## K3Ac(BO3)2 in P-3m1
DFT-r2SCAN results
unit cell volume (Z = 1): 197.0 Å³

## tetragonal K2AlH5 in P4/mmm
DFT-HSE06 results
unit cell volume: 124.1 Å³
number of formula units Z: 1
volume per atom: 15.52 Å³

## Ba5Au2O8 in I4/mmm
SevenNet-l3i5+D3(BJ) (machine-learned potential) results
unit cell volume: 533.0 Å³
number of atoms in the cell: 30

## Ba3Ti2O7 in Fmm2
DFT-r2SCAN results
unit cell volume (Z = 4): 691.2 Å³

## cubic Sr2Ge in Fm-3m
AM05 results
cell volume V (Z = 4): 438.9 Å³

## cubic La3ScN in Pm-3m
DFT-r2SCAN results
cell volume (Z = 1): 138.9 Å³
volume per atom: 27.79 Å³

## HT-TiPtGe in Pnma
MACE-MPA-0 (machine-learned potential) results
volume of the unit cell (Z = 4): 189.9 Å³

## V5Mo2Al2 in P-1
DFT-r2SCAN results
unit cell volume (9 atoms): 127.6 Å³

## NaC10NF14 in P-1
r²SCAN+rVV10 results
unit cell volume: 582.4 Å³
number of formula units Z: 2

## rhombohedral Na3Tl3MnBr8 in R-3m
r²SCAN+U+rVV10 results
unit cell volume (hexagonal axes, Z = 3): 1417 Å³

## tetragonal BaMg2Cu2 in I4/mmm
DFT-PBEsol results
unit-cell volume (Z = 2): 227.2 Å³
volume per atom: 22.72 Å³

## orthorhombic Sr3VHO4 in Pmmm
DFT-r2SCAN results
unit cell volume (Z = 1): 125.7 Å³